Simulation summary

compound & symmetry & method & result \\
\hline
Mo-Pt compound Mo$_{5}$Pt$_{3}$ & No. 65 & r²SCAN & shortest Pt–Pt bond length 2.74 Å; shortest Mo–Mo bond length 2.76 Å; shortest Mo–Pt bond length 2.78 Å \\
CsCeTeS & No. 187 & r2SCAN+rVV10 & shortest Ce–S bond length 2.92 Å; shortest Ce–Te bond length 3.18 Å; shortest Cs–S bond length 3.56 Å; shortest Cs–Te bond length 3.75 Å \\